DFT results

| crystal | symmetry | functional | thermal expansion at 300 K (a) [ppm/K] | thermal expansion at 300 K (b) [ppm/K] | thermal expansion at 300 K (c) [ppm/K] |
|---|---|---|---|---|---|
| trippkeite (CuAs2O4) | - | r2SCAN meta-GGA | 29.0 | 29.0 | -2.5 |
| Mg3ZnO4 | Cm | r2SCAN meta-GGA | 2.2 | 6.4 | 7.1 |
| PtS | P42/mmc | r2SCAN meta-GGA | 3.3 | 3.3 | 5.7 |
| trirutile Ta2MgO6 | - | r2SCAN meta-GGA | 5.8 | 5.8 | 9.0 |
| monoclinic AlCuSeS | Cc, no. 9 | r2SCAN meta-GGA | 10.3 | 10.8 | 6.9 |